First-principles data

Task: estimate the PET-OMat-S (machine-learned potential) result for PdRuSi (Amm2).
Answer: unit cell volume 255.1 Å³ and number of formula units Z 6

Task: estimate the DFT-PBEsol result for SrSn2Sb2 (C2/m).
Answer: cell volume V (Z = 2) 315.1 Å³

Task: estimate the DFT-PBE result for Ba2SmWO6 (Fm-3m).
Answer: unit-cell volume (Z = 4) 626.8 Å³

Q: What does rVV10 give for BiSbS3 (C2/m)?
A: The conventional cell volume (Z = 4) is 525.3 Å³.

Q: What does DFT (r2SCAN) give for Fe3RhAl4 (P4/mmm)?
A: The conventional cell volume is 102.4 Å³ and the number of atoms in the cell is 8.

Q: What does MACE-MPA-0 (machine-learned potential) give for PbZrO3 (Pnma) (remark: doubtful)?
A: The cell volume V (Z = 4) is 292.6 Å³.

Q: What does DFT (r2SCAN) give for YRu2Ge2 (I4/mmm)?
A: The conventional cell volume (Z = 2) is 176.4 Å³.

Task: estimate the PET-OMAD-S (machine-learned potential) result for CsRbSnBr3I3 (C2).
Answer: cell volume 694.6 Å³, number of formula units Z 2 and volume per atom 38.59 Å³